Simulation summary

r2SCAN meta-GGA gives SrPdAl4 in No. 51 an elastic modulus c11 of 135 GPa, an elastic modulus c12 of 50.0 GPa, an elastic modulus c13 of 25.7 GPa, an elastic modulus c22 of 145 GPa, an elastic modulus c23 of 42.6 GPa and an elastic modulus c33 of 54.5 GPa.
r2SCAN+D3(BJ) predicts that CdClI in No. 11 (+3.6% uniaxial strain along [001]) has a CBM effective mass of 0.32 m₀.
r2SCAN meta-GGA gives Pd2Sn in No. 194 a ρλ along the worst axis of 13.2 ×10⁻¹⁶ Ω m².
r2SCAN meta-GGA gives Cu8GeS6 in No. 31 a conduction-band density-of-states effective mass of 0.28 m₀, a conduction-band effective DOS at room temperature of 3.7e+18 cm^-3, an energy offset of the second conduction band from the first of 0.16 eV, a hole eff. mass of 1.8 m₀, a valence-band density-of-states effective mass of 1.6 m₀ and an effective density of states at the valence band edge at room temperature of 5.1e+19 cm^-3.